First-principles data

At the r2SCAN meta-GGA level, ThCr2Si2-type BaCo<sub>2</sub>As<sub>2</sub> shows a bulk modulus of 71 GPa.
According to r2SCAN meta-GGA, tetragonal intermetallic MoRh<sub>2</sub>Zn (space group P4/mmm) has a permittivity at 633 nm (ε1) of 0.98 and a permittivity at 633 nm (ε2) of 28.
According to r2SCAN meta-GGA, SrLaMgRuO6 (space group Pc) has a highest phonon frequency of 738 cm-1, a mean phonon frequency of 331 cm-1, a Debye temperature of the mean phonon frequency of 635 K, a widest phonon gap of 50 cm-1, a zero point energy of 61.6 meV/atom and an isochoric specific heat at 298 K of 0.440 J/(g K).
According to r2SCAN+rVV10, orthorhombic Na<sub>3</sub>BaSr<sub>2</sub>Sb<sub>2</sub>As (space group Amm2) has a field gradient Vzz (As) of 0.61 ×10²¹ V/m², a field gradient's asymmetry (As) of 0.90, a quadrupole coupling size (As) of 4.58 MHz and a highest NQR line (As) of 2.58 MHz.
At the r2SCAN meta-GGA level, orthorhombic Rb<sub>2</sub>Cs<sub>2</sub>Au<sub>8</sub>AsP<sub>3</sub> (space group C222) shows a median energy of the optical transitions of 2.928 eV and an energy of mixing from RbCsAu4P2 and RbCsAu4As2 in the I-4m2 structure of 1.060 meV/atom.
According to r2SCAN+rVV10, hexagonal BaAgP (barium silver phosphide) (space group P6<sub>3</sub>/mmc) has an isochoric specific heat at 298 K of 0.260 J/(g K).
According to r2SCAN meta-GGA, tetragonal intermetallic Sr<sub>2</sub>Zn<sub>4</sub>In<sub>3</sub>Al (space group P-4m2) has an energy of formation of -0.34 eV per atom.
According to r2SCAN+U, leningradite PbCu<sub>3</sub>V<sub>2</sub>O<sub>8</sub>Cl<sub>2</sub> has a field gradient Vzz (Pb) of 7.06 ×10²¹ V/m², a field gradient's asymmetry (Pb) of 0.28, a field gradient Vzz (V) of 1.97 ×10²¹ V/m², a field gradient's asymmetry (V) of 0.40, a quadrupole coupling size (V) of 2.48 MHz and a highest NQR line (V) of 0.523 MHz.
According to r2SCAN meta-GGA, monoclinic NaFeNbS<sub>3</sub> (sodium iron niobium sulfide) (space group P2<sub>1</sub>/m) has an electron density of states mass of 1.8 m_e, an effective density of conduction states at 300 K of 5.9e+19 per cm³, a distance to the next conduction band of its spin of 0.10 eV, a hole mass of 1.4 m_e, a hole density of states mass of 5.6 m_e and an effective density of valence states at 300 K of 3.4e+20 per cm³.
According to r2SCAN+rVV10 shifted to the HSE06 gap, rhombohedral Mg<sub>4</sub>ZnSe<sub>5</sub> (magnesium zinc selenide) (space group R3m) has a refractive index at 589 nm (across c) of 2.26 and a refractive index at 589 nm (along c) of 2.23.
At the r2SCAN+rVV10 level, a-B<sub>0.51</sub>Mg<sub>0.26</sub>Si<sub>0.13</sub>Ca<sub>0.1</sub>O<sub>1.38</sub> (remark: a learned potential made the glass) shows a mean Born charge (B) of 2.14 e, a mean Born charge (Ca) of 2.37 e, a mean Born charge (Mg) of 2.04 e, a mean Born charge (O) of -1.64 e and a mean Born charge (Si) of 3.15 e.
According to r2SCAN meta-GGA, hexagonal intermetallic Y<sub>5</sub>AuSn<sub>3</sub> (space group P6<sub>3</sub>/mcm) (remark: metallic, and in good metals electrons carry most of the heat) has a bulk over shear modulus of 1.63, a longitudinal sound speed of 4.26 km/s, a transverse sound speed of 2.48 km/s, a mean sound speed of 2.75 km/s, a Debye temperature of 273 K and a minimum lattice thermal conductivity of 0.57 W/(m K).